{"compound": "MnRuO₄", "space_group": "I4₁md", "method": "r2SCAN", "largest atomic magnetic moment [μB]": 2.47, "Js [T]": 0.00, "magnetic energy difference ΔE = E_other − EFM (lowest-energy other order) [meV per magnetic atom]": -90}
{"compound": "RbNa2NpI6", "space_group": "R3", "method": "r2SCAN+rVV10 shifted to the HSE06 gap", "direct absorption edge (α = 1 μm⁻¹) [eV]": 4.62, "calculated offset of the absorption onset above the band gap [eV]": 1.01, "direct absorption edge (α = 10 μm⁻¹) [eV]": 4.77, "coefficient of direct absorption for 589 nm light [per μm]": 0.00, "theoretical maximum power conversion efficiency of a 0.5 μm thick solar cell from direct absorption [%]": 0.2}
{"compound": "BiTeO3I", "space_group": "P21/c", "system": "Sn substituting for Bi, 1 in 4", "method": "r2SCAN+rVV10", "remark": "doubtful: it includes the strain energy of another functional's geometry", "energy of substitution [eV]": 0.64}
{"compound": "a-Si₀.₈₄Mg₀.₁₆O₀.₇₅₄N₀.₇₂₄", "method": "r2SCAN+rVV10", "remark": "a learned potential made the glass", "minimum thermal conductivity at room temperature (Cahill-Pohl model) [W m⁻¹ K⁻¹]": 1.4, "Cahill–Pohl κ_min in the high-temperature limit [W m⁻¹ K⁻¹]": 1.9, "longitudinal acoustic (LA) sound velocity vLA [km s⁻¹]": 8.08, "transverse sound velocity [km s⁻¹]": 4.69}
{"compound": "BaLa₄Mg₅", "space_group": "P4/mmm", "method": "r2SCAN", "fractional change in magnetic moment per fractional change in volume": 9.14, "bulk modulus [GPa]": 28.7}
{"compound": "Pd₁₂PtBi₃", "space_group": "P4/mmm", "method": "r2SCAN", "R(450 nm) [%]": 65, "R(550 nm) [%]": 68, "R(633 nm) [%]": 65, "R(650 nm) [%]": 65}
{"compound": "RbLuTe₂", "space_group": "P6₃/mmc", "method": "HSE06", "calculated VBM–CBM gap [eV]": 2.05}
{"compound": "fcc zirconium", "system": "neutral B in an interstitial position (Bᵢ), vs. pure elements, 27 atoms/cell", "method": "HSE06", "remark": "doubtful: it includes the strain energy of another functional's geometry", "E_f [eV]": -1.05}
{"compound": "Zr₂TiNb", "space_group": "Fm3̄m", "method": "r2SCAN", "Re εr at 633 nm wavelength": -2.0, "dielectric loss factor ε″ at 633 nm wavelength": 13}
{"compound": "Nb₂IrB₂", "space_group": "Immm", "system": "Mössbauer hyperfine parameters of 193Ir", "method": "r2SCAN", "isomer shift at Ir nuclei with respect to a metallic Ir absorber [mm/s]": 1.04}
{"compound": "SrCaO₂", "space_group": "I4₁/amd", "method": "r2SCAN", "m*_DOS (electrons) [m₀]": 0.66, "conduction band effective density of states Nc at room temperature [cm⁻³]": 1.3e+19, "gap to the next-higher conduction band [eV]": 0.00, "effective hole mass [m₀]": 1.5, "hole density-of-states effective mass [m₀]": 6.2, "NV (300 K) [cm⁻³]": 3.9e+20}
{"compound": "Na₄ScPa₃Te₈", "space_group": "R3̄m", "method": "r2SCAN+rVV10", "E above hull [meV atom⁻¹]": 15, "cohesive energy [eV per atom]": 4.23, "ρ_calc [g/cm3]": 6.25, "E_form (SOC) [eV per atom]": -1.138}
{"compound": "Ga₄As₃Sb", "space_group": "P3m1", "method": "GFN1-xTB (tight binding)", "V/N [Å3/atom]": 25.3}
{"compound": "MgInF3", "space_group": "Pm-3m", "method": "r2SCAN", "Mg–F nearest-neighbor distance [Å]": 2.04, "In–F nearest-neighbor distance [Å]": 2.88}
{"compound": "IrZn₃", "space_group": "Pmmn", "method": "r2SCAN", "elastic stiffness C11 [GPa]": 274, "elastic stiffness C12 [GPa]": 103, "elastic stiffness C13 [GPa]": 114, "elastic stiffness C22 [GPa]": 265, "elastic stiffness C23 [GPa]": 103, "elastic stiffness C33 [GPa]": 217}
{"compound": "Cs₂AlP₃O₁₀", "space_group": "P2₁/c", "method": "HSE06", "calculated VBM–CBM gap [eV]": 6.54}